Formula & Space group & System & Method & Wire-grid polarizer extinction ratio at 193 nm [dB] & Wire-grid transmission for the passed polarisation at 193 nm [%] \\
\hline
RbBa₂Zr₂N₄F & I4/mmm & - & Meep, on r2SCAN with the gap of HSE06 & 35.4 & 29 \\
Ni₃Zn & Pm3̄m & - & Meep, on r2SCAN & 13.3 & 26 \\
LuBiCl6 & R3 & - & Meep, on r2SCAN with the gap of HSE06 & 52.0 & 28 \\
BaBi₂O₄ & C2/m & gap: own, wavelength: 193, period: 100, width: 30, height: 150 & Meep, on r2SCAN+rVV10 & 36.8 & 28 \\